Computed values

Compound & Symmetry & Case & Theory & Remark & Result \\
\hline
monoclinic CsAlSe2 & C2/c, no. 15 & - & r²SCAN & - & ⟨dNN⟩ (Al site, 4-fold coordination) 2.393 Å \\
amorphous Al–Hf–O (25 at.% Al, 12.5 at.% Hf and 62.5 at.% O) & - & vanadium atom occupying a Hf site, average over sites & r²SCAN & the same calculation in HSE06 failed its lab check; a learned potential made the glass & (+/0) defect level above the top of the valence band 1.54 eV; (0/-) defect level above the top of the valence band 2.34 eV; (-/2-) defect level above the top of the valence band 3.98 eV \\
NaNiIO6 & P312 & - & r²SCAN & - & mean Bader effective charge QB of Na 0.91 e; mean Bader effective charge QB of Ni 1.57 e; mean Bader effective charge QB of I 3.59 e; mean Bader effective charge QB of O -1.01 e \\
PBiO5 & C2/c & - & vdW-DF & - & ΔEf -1.38 eV per atom \\
trigonal BaSr2NiSi2O8 & P-3m1, no. 164 & - & MACE-MPA-0 (machine-learned potential) & without LO-TO splitting & ω_max(Γ) 942 cm⁻¹ \\
orthorhombic Ba2SrCaSb2O & Immm, no. 71 & - & r²SCAN+rVV10 and r²SCAN & - & mean LO phonon frequency ωLO 23 meV \\
rhombohedral ZrTi3Mo6Cr2 & R3m, no. 160 & - & GGA-PBEsol & - & lowest zone-centre optic mode frequency (negative when imaginary) 110.8 cm⁻¹ \\
orthorhombic KLaSi(CN2)4 (0 0 1) & P21212, no. 18 & - & r²SCAN & - & surface ionization energy 6.39 eV \\